Simulation summary

Within r²SCAN+rVV10 with HSE06 band edges, Vac_C in ruthenium tetracarbonyl (Ibam, no. 72) (lattice site 8j, frac. coords. 0.26 0.94 0, grown under conditions where the defect forms most readily) is found to have a formation energy for E_F in the middle of the band gap of 0.98 eV. Sr21La6O26 (R3m, no. 160) was studied in DFT (r2SCAN), where its shear modulus μ equals 56 GPa and its Young's modulus equals 139 GPa. C20H16Cu2N4O21V8 (P-1, no. 2) was studied in hybrid DFT (HSE06), where its calculated minimum direct energy gap equals 2.02 eV. monoclinic aluminium niobate (+3% [010] uniaxial strain) was studied in DFT (r2SCAN), where its mean ε_trans equals -0.732 %. Within r²SCAN with HSE06 band edges, Vac_Ge in B20 RuGe (P213, no. 198) (in the growth limit that most favours this defect) is found to have a formation energy for E_F in the middle of the band gap of 1.75 eV. Within DFT (r2SCAN), ScTi4S8 (R-3m, no. 166) is found to have a formation energy from the elements of -1.71 eV per atom. Within r²SCAN+U+rVV10, Fr3Co2Cl8 (R-3m, no. 166) is found to have a formation energy from the elements of -1.54 eV per atom. YTeS (Immm, no. 71) was studied in r²SCAN+rVV10, where its CIE L* equals 69, its a* coordinate in CIELAB color space equals -1, its CIE 1976 b* coordinate equals 18 and its CIELAB chroma C* equals 18. Within hybrid DFT (HSE06), As_Co in C15 TiCo2 (Fd-3m, no. 227) (1 in every 16 substituted) is found to have an electronic DOS in a window of about ±0.4 eV centered on the Fermi energy of 0.835 states/eV per atom. LaRh2Zn2 (I4/mmm) was studied in DFT (r2SCAN), where its La-5d N(E_F) per eV per La atom equals 0.35, its La-4f N(E_F) per eV per La atom equals 0.068, its Rh-4d N(E_F) per eV per Rh atom equals 0.25 and its Zn-3d N(E_F) per eV per Zn atom equals 0.007. Within DFT (r2SCAN), Ta2NbB3O12 (I41/amd, no. 141) is found to have a bulk modulus B of 293 GPa. Within PET-OMat-S (machine-learned potential), Mg5Ni (P4/mmm) is found to have an average volume per atom of 19.6 Å³/atom.